Computed values

- Hf2ZrPdCu2Al3 (space group Amm2): r2SCAN meta-GGA V_zz at the Hf nucleus -18.9 ×10²¹ V/m², EFG asymmetry parameter η at the Hf site 0.31, absolute value of eQV_zz/h at the hafnium nucleus 1540 MHz, highest NQR transition frequency for Hf 327 MHz, V_zz at the Zr nucleus -7.71 ×10²¹ V/m², EFG asymmetry parameter η at the Zr site 0.44